DFT results

At the r2SCAN meta-GGA level, Sc4SiN3 (P63/mmc) shows a width of hyperbolic range of 0.00 eV and a mean interband ε2 from 800 to 2500 nm of 24. According to r2SCAN meta-GGA, tetragonal AgMg2Ge (P4/mmm) has a width of hyperbolic range of 0.00 eV and a mean interband ε2 from 800 to 2500 nm of 43. At the r2SCAN meta-GGA level, ThAl2 (P6/mmm) shows a width of hyperbolic range of 0.00 eV and a mean interband ε2 from 800 to 2500 nm of 41. According to r2SCAN meta-GGA, Mg3Al (I4/mmm) has a width of hyperbolic range of 0.00 eV and a mean interband ε2 from 800 to 2500 nm of 54. At the r2SCAN meta-GGA level, hexagonal Ni3Li5N3 (P-62m) shows a width of hyperbolic range of 0.84 eV and a mean interband ε2 from 800 to 2500 nm of 3.1. According to r2SCAN meta-GGA, Zr6MoAu (I4/mmm) has a width of hyperbolic range of 0.00 eV and a mean interband ε2 from 800 to 2500 nm of 50. According to r2SCAN meta-GGA, TiIrAuZn (P4mm) has a width of hyperbolic range of 0.00 eV and a mean interband ε2 from 800 to 2500 nm of 37. At the r2SCAN meta-GGA level, tetragonal RuNb7 (I4/mmm) shows a width of hyperbolic range of 0.00 eV and a mean interband ε2 from 800 to 2500 nm of 55. According to r2SCAN meta-GGA, rhombohedral AuAgPd2Mg4 (R-3m) has a width of hyperbolic range of 0.00 eV and a mean interband ε2 from 800 to 2500 nm of 18. According to r2SCAN meta-GGA, rhombohedral AlIn2Ag (R3m) has a width of hyperbolic range of 0.00 eV and a mean interband ε2 from 800 to 2500 nm of 66. According to r2SCAN meta-GGA, tetragonal Co2TmSi2 (I4/mmm) has a width of hyperbolic range of 0.00 eV and a mean interband ε2 from 800 to 2500 nm of 32. At the r2SCAN meta-GGA level, orthorhombic AlRu2Y6 (Immm) shows a width of hyperbolic range of 0.00 eV and a mean interband ε2 from 800 to 2500 nm of 37.